Calculated properties

Within r²SCAN, the Ho5CuS4 (31-2) surface (C2/m, #12) is found to have a work function Φ of 2.79 eV. Within HSE06, Na2CeCl6 (R-3, #148) is found to have a calculated bandgap of 3.30 eV. Within r²SCAN, Gd2YNiPt2Sn3 (Amm2, #38) is found to have an electron occupation of the 5d subshell per gadolinium atom of 2.2, a centre of gravity of the occupied Gd 5d states with respect to the Fermi energy of -2.87 eV, an electron occupation of the 4f subshell per gadolinium atom of 7.1, a centre of gravity of the occupied Gd 4f states with respect to the Fermi energy of -5.38 eV, an electron occupation of the 4d subshell per yttrium atom of 2.1 and a centre of gravity of the occupied Y 4d states with respect to the Fermi energy of -2.81 eV. the monoclinic BiSe2(10-1)/monoclinic Te2O5(10-1) heterointerface was studied in r2SCAN+rVV10 with HSE06 band edges, where its band offset VBM(BiSe2) − VBM(Te2O5) equals 2.72 eV and its band offset CBM(BiSe2) − CBM(Te2O5) equals 0.332 eV. Within r2SCAN with HSE06 band edges, a V_Ag center in AgAuF4 (I4/mcm, #140) (in the growth environment that most promotes this defect) (remark: further charges may be stable) is found to have a formation energy for EF in the middle of the band gap of -0.28 eV. RbEuCr2O8 (C2/m) was studied in r2SCAN shifted to the HSE06 gap, where its static refractive index n(0) equals 1.81, its ion-clamped dielectric constant equals 3.29, its refractive index n (λ = 589 nm) equals 1.86, its long-wavelength birefringence equals 0.027, its birefringence (λ = 589 nm) equals 0.020 and its Abbe number (νd) equals 22. When CoFe (CuZn type, Pm-3m) is measured, the ordered moment is 3 μB (for Fe, ordered state). Within rMS-RPBEl, CoFe (C2/m, #12) is found to have a DOS within ~0.2 eV of EF of 1.210 states/eV per atom, a ⟨vF⟩ of 2.238 10⁵ m/s, a spin polarization near the Fermi level of -41.85 % and a maximum spin magnetic moment on a single atom of 2.428 μ_B. Within PBEsol, Cu2C2N2SeS (Pc) (2 + 2 superlattice) is found to have an ε∞ (isotropic average) of 5.066 and a direction-averaged n(0) of 2.251. A Ni_Rh center in Ba3CaRh2O9 (P-3m1, #164) (1 out of 4) was studied in PBEsol, where its substitution energy E_sub equals 1.09 eV. CoRhGe2 (Pmc2_1, #26) was studied in r²SCAN, where its volume equals 14.0 A^3/atom. Within r2SCAN+SOC, electrons in La3AsS6 (Cmc21) is found to have a thermoelectric power (TEP) at 300 K with doping of 1e+18 per cubic centimetre of -634 μV/K, a thermoelectric power (TEP) at 300 K with doping of 1e+19 per cubic centimetre of -436 μV/K, a thermoelectric power (TEP) at 300 K with doping of 1e+20 per cubic centimetre of -243 μV/K and a thermoelectric power (TEP) at 300 K with doping of 1e+21 per cubic centimetre of -71 μV/K. the tetragonal beta-Bi2O3 (101) surface was studied in r²SCAN, where its surface ionization potential equals 5.00 eV.